tetragonal ordered PtSe0.5S0.5 (P-4m2, tetragonal) / r2SCAN / Pugh's ratio B/G: 4.38 / vl: 4.04 km s⁻¹ / transverse acoustic velocity: 1.69 km s⁻¹ / average sound velocity: 1.91 km s⁻¹ / Debye characteristic temperature: 209 K / theoretical minimum κL: 0.56 W/m·K
triclinic C11H12FIN4O3 (P1, triclinic) / r2SCAN+rVV10 / Pugh's ratio B/G: 1.87 / vl: 3.46 km s⁻¹ / transverse acoustic velocity: 1.93 km s⁻¹ / average sound velocity: 2.15 km s⁻¹ / Debye characteristic temperature: 300 K / theoretical minimum κL: 0.89 W/m·K
MgCdSn2P4 (I-4) / r2SCAN+rVV10 / Pugh's ratio B/G: 2.21 / vl: 5.06 km s⁻¹ / transverse acoustic velocity: 2.69 km s⁻¹ / average sound velocity: 3.00 km s⁻¹ / Debye characteristic temperature: 306 K / theoretical minimum κL: 0.68 W/m·K
orthorhombic Mo6TaHf (Amm2, orthorhombic) / r2SCAN (remark: metallic, and in good metals electrons carry most of the heat) / Pugh's ratio B/G: 2.55 / vl: 5.53 km s⁻¹ / transverse acoustic velocity: 2.80 km s⁻¹ / average sound velocity: 3.14 km s⁻¹ / Debye characteristic temperature: 368 K / theoretical minimum κL: 0.96 W/m·K
marcasite-type osmium diphosphide (Pnnm, orthorhombic) / r2SCAN / Pugh's ratio B/G: 1.30 / vl: 6.92 km s⁻¹ / transverse acoustic velocity: 4.26 km s⁻¹ / average sound velocity: 4.70 km s⁻¹ / Debye characteristic temperature: 571 K / theoretical minimum κL: 1.4 W/m·K
orthorhombic Pt6Pd5Mn (Immm, orthorhombic) / r2SCAN (remark: metallic, and in good metals electrons carry most of the heat) / Pugh's ratio B/G: 3.31 / vl: 4.34 km s⁻¹ / transverse acoustic velocity: 2.02 km s⁻¹ / average sound velocity: 2.27 km s⁻¹ / Debye characteristic temperature: 274 K / theoretical minimum κL: 0.76 W/m·K
La3In4Ga2 (C2/m) / r2SCAN (remark: metallic, and in good metals electrons carry most of the heat) / Pugh's ratio B/G: 1.46 / vl: 4.07 km s⁻¹ / transverse acoustic velocity: 2.43 km s⁻¹ / average sound velocity: 2.69 km s⁻¹ / Debye characteristic temperature: 264 K / theoretical minimum κL: 0.54 W/m·K
monoclinic YO2H2I (P21/m, monoclinic) / r2SCAN+rVV10 / Pugh's ratio B/G: 1.62 / vl: 3.89 km s⁻¹ / transverse acoustic velocity: 2.27 km s⁻¹ / average sound velocity: 2.51 km s⁻¹ / Debye characteristic temperature: 309 K / theoretical minimum κL: 0.80 W/m·K
orthorhombic Pd2DyGe (Pnma, orthorhombic) / r2SCAN (remark: metallic, and in good metals electrons carry most of the heat) / Pugh's ratio B/G: 2.80 / vl: 4.31 km s⁻¹ / transverse acoustic velocity: 2.12 km s⁻¹ / average sound velocity: 2.38 km s⁻¹ / Debye characteristic temperature: 270 K / theoretical minimum κL: 0.69 W/m·K
tetragonal ZrGaTe (P4/nmm, tetragonal) / r2SCAN (remark: metallic, and in good metals electrons carry most of the heat) / Pugh's ratio B/G: 1.52 / vl: 4.76 km s⁻¹ / transverse acoustic velocity: 2.82 km s⁻¹ / average sound velocity: 3.12 km s⁻¹ / Debye characteristic temperature: 332 K / theoretical minimum κL: 0.74 W/m·K
monoclinic Zr3Sc2CaN6 (C2/m, monoclinic) / r2SCAN (remark: metallic, and in good metals electrons carry most of the heat) / Pugh's ratio B/G: 1.33 / vl: 8.80 km s⁻¹ / transverse acoustic velocity: 5.39 km s⁻¹ / average sound velocity: 5.95 km s⁻¹ / Debye characteristic temperature: 770 K / theoretical minimum κL: 2.1 W/m·K
tetragonal Pt3Ni4V (I4/mmm, tetragonal) / r2SCAN (remark: metallic, and in good metals electrons carry most of the heat) / Pugh's ratio B/G: 2.25 / vl: 5.00 km s⁻¹ / transverse acoustic velocity: 2.64 km s⁻¹ / average sound velocity: 2.95 km s⁻¹ / Debye characteristic temperature: 377 K / theoretical minimum κL: 1.1 W/m·K
monoclinic Ta2CrBa3O9 (C2/m, monoclinic) / r2SCAN+U / Pugh's ratio B/G: 1.77 / vl: 5.69 km s⁻¹ / transverse acoustic velocity: 3.23 km s⁻¹ / average sound velocity: 3.59 km s⁻¹ / Debye characteristic temperature: 444 K / theoretical minimum κL: 1.2 W/m·K
V4Mo2Al3 (C2/m) / r2SCAN (remark: metallic, and in good metals electrons carry most of the heat) / Pugh's ratio B/G: 2.00 / vl: 6.35 km s⁻¹ / transverse acoustic velocity: 3.48 km s⁻¹ / average sound velocity: 3.88 km s⁻¹ / Debye characteristic temperature: 473 K / theoretical minimum κL: 1.2 W/m·K
monoclinic IrRhW (P21/m, monoclinic) / r2SCAN (remark: metallic, and in good metals electrons carry most of the heat) / Pugh's ratio B/G: 1.93 / vl: 5.60 km s⁻¹ / transverse acoustic velocity: 3.10 km s⁻¹ / average sound velocity: 3.46 km s⁻¹ / Debye characteristic temperature: 423 K / theoretical minimum κL: 1.1 W/m·K
tetragonal MnNb8 (I4/mmm, tetragonal) / r2SCAN (remark: metallic, and in good metals electrons carry most of the heat) / Pugh's ratio B/G: 4.07 / vl: 4.88 km s⁻¹ / transverse acoustic velocity: 2.10 km s⁻¹ / average sound velocity: 2.37 km s⁻¹ / Debye characteristic temperature: 272 K / theoretical minimum κL: 0.75 W/m·K